Ti(N3)Cl3 [P-1] | r2SCAN+rVV10 | volume of the unit cell 276.1 Å³ | number of formula units Z 2
Ba1 Cu1 Zn3 [I4mm, No. 107] | hybrid DFT (HSE06) | volume of the unit cell (10 atoms) 220.9 Å³
Ag2 Mg1 Si1 Te4 [I-42m, No. 121] | r2SCAN+rVV10 | volume of the unit cell 493.1 Å³ | number of atoms in the cell 16 | volume per atom 30.82 Å³
YAlN2 [C2/m] | PET-OMAD-S (machine-learned potential) | volume of the unit cell 220.0 Å³ | number of formula units Z 4
KLiMn(CO3)(PO4) [P21] | r2SCAN+U | volume of the unit cell (Z = 2) 322.1 Å³
Ag3 Ca1 Ga1 [I4mm, No. 107] | r2SCAN+SOC | volume of the unit cell 209.4 Å³ | number of formula units Z 2 | volume per atom 20.94 Å³
N1 Tl2 Zr2 [P-3m1, No. 164] | DFT (r2SCAN) | volume of the unit cell (Z = 1) 96.65 Å³
K2LiAlP2 [Ibam] | DFT-LDA | volume of the unit cell 516.6 Å³ | number of atoms in the cell 24 | volume per atom 21.52 Å³
Nb1 W1 [Cmmm, No. 65] | SCAN | volume of the unit cell 66.04 Å³ | number of atoms in the cell 4 | volume per atom 16.51 Å³
Be5 N4 Zn1 [R3m, No. 160] | DFT (r2SCAN) | volume of the unit cell (hexagonal axes) 223.8 Å³ | number of atoms in the cell 30
Al1 Pt7 [Fm-3m, No. 225] | r2SCAN+SOC | volume of the unit cell 481.8 Å³ | number of atoms in the cell 32
Co11 Ir1 [P-62m, No. 189] | DFT (r2SCAN) | volume of the unit cell (12 atoms) 132.3 Å³
Fe3 Mg3 O12 Ti2 [P1, No. 1] | DFT (r2SCAN) | volume of the unit cell (20 atoms) 202.6 Å³
AlTa3N6 [R3] | DFT (r2SCAN) | volume of the unit cell (hexagonal axes, Z = 3) 331.2 Å³
Mg2 O6 Si1 Ti1 [R3, No. 146] | rigid-ion Morse (force field) | volume of the unit cell (hexagonal axes, 30 atoms) 287.4 Å³ | volume per atom 9.580 Å³
Mn1 Ni1 Sb6 [C2/m, No. 12] | PET-OMat-S (machine-learned potential) | volume of the unit cell (32 atoms) 790.2 Å³